Within DFT-PBEsol, Ba2AuO2I (space group R-3m) is found to have a formation energy from the elements of -2.0 eV per atom. lithium aluminum chloride (LiAlCl4) (space group P21/c) was studied in DFT (r2SCAN), where its shear modulus of elasticity equals 6.5 GPa, its Young's modulus equals 15.9 GPa, its Poisson's coefficient ν equals 0.23, its density equals 1.97 g/cm^3, its bulk modulus −V(∂P/∂V) equals 8.9 GPa and its universal elastic anisotropy index equals 0.73. zinc nitride (ZnN6) (space group C2) was studied in optPBE-vdW, where its hole eff. mass (directional harmonic avg.) equals 1.991 m0. intermetallic LaMg7Cu5 (space group Imm2) was studied in DFT (r2SCAN), where its interband contribution to ε_2 at 3 eV equals 8.6 and its interband contribution to ε_2 at 5 eV equals 4.0. YCuF6 (space group R-3) was studied in DFT (r2SCAN), where its shortest Cu–F distance equals 1.88 Å and its shortest Y–F distance equals 2.18 Å. Within r²SCAN + SOC, conduction electrons in CaMgSi2O6 (space group C2/c) is found to have a Seebeck coefficient at 300 K and a carrier concentration of 1e+18 cm⁻³ of -400 uV/K, a Seebeck coefficient at 300 K and a carrier concentration of 1e+19 cm⁻³ of -210 uV/K and a Seebeck coefficient at 300 K and a carrier concentration of 1e+20 cm⁻³ of -67 uV/K. Within DFT (r2SCAN), intermetallic BaPt2In3 (space group C2/m) is found to have a shortest Pt–In distance of 2.67 Å, a shortest Ba–Pt distance of 3.37 Å and a shortest Ba–In distance of 3.46 Å. Within DFT (r2SCAN), Cu2TiIn (space group P63/mmc) is found to have a V_zz(Cu) of -0.98 ×10²¹ V/m², an EFG asymmetry parameter η at the Cu site of 0.00, a size of the Cu NMR quadrupolar coupling C_Q of 5.20 MHz, a highest nuclear quadrupole resonance frequency of copper of 2.60 MHz, a V_zz(Ti) of -1.44 ×10²¹ V/m² and an EFG asymmetry parameter η at the Ti site of 0.00. Ta2Ru3 (space group I4/mmm) was studied in DFT (r2SCAN), where its real part of the dielectric function at 633 nm equals 15 and its imaginary part of the dielectric function at 633 nm equals 27. YRhSn (space group P-62m) was studied in DFT (r2SCAN), where its B_0 equals 116 GPa. DySI (space group Pmmn) (at 600 K) was studied in r²SCAN+rVV10, where its κ_lat equals 1.0 W m⁻¹ K⁻¹, its k_L (no isotope scattering) equals 1.0 W m⁻¹ K⁻¹, its lattice thermal conductivity including grain-boundary scattering (100 nm grains) equals 0.87 W m⁻¹ K⁻¹, its phonon thermal diffusivity equals 0.84 mm²/s, its isochoric heat capacity Cv equals 1.21 MJ/(m³ K) and its heat-capacity-weighted relative anharmonic linewidth (% of phonon frequency) equals 5.1. Within DFT-PBEsol, intermetallic Ta3RhPt2 (space group P4/mmm) is found to have a length of lattice vector a of 2.803 Å, a c-axis lattice parameter of 12.00 Å, a density of 18.25 g/cm^3 and an average nearest-neighbour interatomic distance of 2.781 Å. Within r²SCAN with HSE06 band edges, the TaCr2/Si (111) interface (remark: this method failed its lab check) is found to have an n-type barrier height of 0.51 eV and a p-type barrier height of 0.61 eV. Within DFT (r2SCAN), scandium zirconium phosphide (ScZrP2) (space group P4/mmm) is found to have a C11 of 222 GPa, a C12 of 105 GPa, a C13 of 41.4 GPa, a C33 of 292 GPa, a C44 of 61.0 GPa and a C66 of 122 GPa. B and Ru on each other's sites in RuB2 (space group Pmmn) (charge: 0) was studied in DFT (r2SCAN) (remark: ends as another defect, in which an exchanged atom lies far from the site that it was given), where its swap energy ΔE_swap for two nearby atoms equals 5.33 eV. scandium tin niobium oxide (ScSnNbO6) (space group P42nm) was studied in DFT (r2SCAN) (remark: without LO-TO splitting), where its highest optical phonon frequency at Γ equals 806 cm⁻¹. cesium strontium plutonium chloride (CsSr2PuCl8) (space group Pmmm) was studied in r²SCAN+rVV10, where its formation energy from the elements equals -2.6 eV per atom. Within r²SCAN+rVV10, lithium bismuth telluride (Li3Bi2Te) (space group P4/nmm) is found to have a density of 6.14 g/cm^3, an energy above the lowest-energy combination of other phases of 101 meV per atom, a cohesive energy of 2.70 eV per atom and a density of states at the Fermi level of 0.34 per eV per atom. C4H8BrNO2 (space group P212121) was studied in r²SCAN+rVV10, where its nitrogen 2p occupation number per atom equals 3.9, its mean energy of the filled nitrogen 2p states measured from the valence band edge equals -7.55 eV, its bromine 4p occupation number per atom equals 5.7 and its mean energy of the filled bromine 4p states measured from the valence band edge equals -0.27 eV. rubidium plutonium oxide (Rb5Pu3O12) (space group P-62m) was studied in DFT (r2SCAN), where its Fermi-level density of states g(E_F) in the presence of SOC equals 0.27 per eV per atom. YTiO3F (space group C2/m) (at 300 K) was studied in DFT (r2SCAN), where its intragrain lattice thermal conductivity along a for a grain size of 100 nm equals 2.5 W m⁻¹ K⁻¹, its κ_L along b in a single 100 nm grain equals 4.8 W m⁻¹ K⁻¹ and its lattice contribution to the thermal conductivity along c within one grain of size 100 nm equals 2.2 W m⁻¹ K⁻¹. barium strontium oxide (BaSrO2) (space group R-3m) (at 300 K) was studied in DFT (r2SCAN), where its 50% thermal conductivity accumulation frequency equals 65 cm⁻¹ and its 90% thermal conductivity accumulation frequency equals 227 cm⁻¹. Within r²SCAN + SOC, conduction electrons in Rb2AgAsS4 (space group P-1) is found to have a maximum PF/τ at 300 K of 4.5 ×10¹⁰ W/(m K² s), a maximum PF/τ at 600 K of 13 ×10¹⁰ W/(m K² s) and a maximum PF/τ at 900 K of 21 ×10¹⁰ W/(m K² s). Within r²SCAN+rVV10, the (110) surface of Mn4CoAl5 (space group P4/mmm) (7.8 Å film) is found to have a net magnetization of 1.4 μB per atom. Within hybrid DFT (HSE06), interstitial H in Bi2TeS2 (space group R3m) is found to have a transition level ε(0/+1) measured from the VBM of 1.16 eV and a transition level ε(0/+1) measured down from the CBM of 0.00 eV. A sheet of HfZrSe2Te2 (space group Pm) (4 layers) was studied in r²SCAN+D3(BJ) (remark: doubtful), where its surface ionization potential (IP) equals 5.0 eV. intermetallic La2Ru3Mn (space group R-3m) was studied in DFT (r2SCAN), where its frequency of the lowest Γ-point optical mode (negative values denote imaginary frequencies) equals 62.24 cm⁻¹. intermetallic Sc2MnAl3 (space group P63/mmc) was studied in DFT (r2SCAN), where its net magnetization equals 0.6 μB per atom. AuRh(SO4)2 (space group C2/m) was studied in hybrid DFT (HSE06), where its theoretical minimum direct band gap equals 2.62 eV, its theoretical band-gap energy (incl. SOC) equals 2.35 eV and its theoretical min. direct gap (incl. SOC) equals 2.38 eV. Within HSE06 + SOC, conduction electrons in barium gallium oxide (BaGa2O4) (space group Ama2) is found to have a Seebeck coefficient at 900 K and a carrier concentration of 1e+18 cm⁻³ of -516 uV/K, a Seebeck coefficient at 900 K and a carrier concentration of 1e+19 cm⁻³ of -319 uV/K and a Seebeck coefficient at 900 K and a carrier concentration of 1e+20 cm⁻³ of -141 uV/K. A defect pair of substitutional As on the Si site and an O self-interstitial in alpha-quartz SiO2 (space group P3221) was studied in hybrid DFT (HSE06) (remark: the host may rearrange around As_Si–O_i(-3); As_Si–O_i(-3) may not be converged), where its metastable transition level ε(-3/-2) measured from the VBM equals 6.25 eV and its metastable transition level ε(-3/-2) measured down from the CBM equals 1.53 eV. Within DFT (r2SCAN), intermetallic Ta5MnRu6 (space group Immm) is found to have an orbital-resolved DOS at E_F for Ta 5d (eV⁻¹ per Ta atom) of 0.77, an orbital-resolved DOS at E_F for Mn 3d (eV⁻¹ per Mn atom) of 0.15 and an orbital-resolved DOS at E_F for Ru 4d (eV⁻¹ per Ru atom) of 0.69.